AgCaP [P63/mmc]
functional: PBEsol
unit cell volume (6 atoms): 121.0 Å³
volume per atom: 20.17 Å³

CsCl-type CoTi
functional: r2SCAN
unit cell volume: 26.69 Å³
number of formula units Z: 1

CuCsTe [C2/m]
functional: r2SCAN+rVV10
cell volume V: 410.0 Å³
number of formula units Z: 4

Pb2Li4S5O [Cm]
functional: PBEsol
unit cell volume (Z = 2): 485.6 Å³
volume per atom: 20.23 Å³

thallium(I) oxide [P-4m2]
functional: rev-vdW-DF2
conventional cell volume: 77.40 Å³
number of formula units Z: 1

Al3Ga4NAs6 [R3m]
functional: GFN1-xTB (tight binding)
cell volume (hexagonal axes, 42 atoms): 898.9 Å³
volume per atom: 21.40 Å³

ZnN6 [P21/c]
functional: HSE06+D3(BJ)
unit cell volume: 388.3 Å³
number of atoms in the cell: 28

TiCoGe2Si2 [R3m]
functional: r2SCAN
unit cell volume (hexagonal axes): 275.8 Å³
number of atoms in the cell: 18

Al6Co [C2/m]
functional: PBE
unit-cell volume (Z = 2): 208.4 Å³

tetragonal BaO2 [I4/mmm]
functional: r2SCAN
unit cell volume: 99.56 Å³
number of atoms in the cell: 6

Ga2Ti6C [P-62m]
functional: PBEsol
volume of the unit cell (Z = 1): 129.8 Å³

AlBN2 [P-4m2]
functional: PBEsol
cell volume: 32.25 Å³
number of formula units Z: 1
volume per atom: 8.062 Å³

CuI [P3m1]
functional: LDA
volume of the conventional unit cell: 293.6 Å³
number of formula units Z: 6

Heusler SnHfNi2
functional: PBE+D3
unit cell volume (16 atoms): 240.5 Å³

tin disulfide [Fd-3m]
functional: r2SCAN+D3(BJ)
volume of the conventional unit cell: 1109 Å³
number of formula units Z: 16

Mn2CaSrO6 [Pmc21]
functional: r2SCAN+U
unit cell volume: 213.2 Å³
number of atoms in the cell: 20
volume per atom: 10.66 Å³

BeAg2Te2 [Fdd2]
functional: r2SCAN+rVV10
volume of the unit cell: 943.6 Å³
number of atoms in the cell: 40

Al2AsP [P-4m2]
functional: PET-OMAD-S+D3(BJ) (machine-learned potential)
unit cell volume: 84.25 Å³
number of atoms in the cell: 4

ZnPtTaO6 [P42nm]
functional: r2SCAN
volume of the unit cell: 201.4 Å³
number of formula units Z: 2
volume per atom: 11.19 Å³

rock-salt vanadium carbide [Fm-3m]
functional: r2SCAN
unit cell volume: 71.41 Å³
number of atoms in the cell: 8

OsRe3N [P63mc]
functional: r2SCAN
cell volume V: 126.0 Å³
number of formula units Z: 2
volume per atom: 12.60 Å³

SnInSBr [Pmn21]
functional: optB86b-vdW
unit cell volume (Z = 2): 222.9 Å³

Hf4N [Cmmm]
functional: LDA
cell volume V (10 atoms): 175.9 Å³

rubidium bromide [P63/mmc]
functional: r2SCAN+rVV10
cell volume V: 200.6 Å³
number of atoms in the cell: 4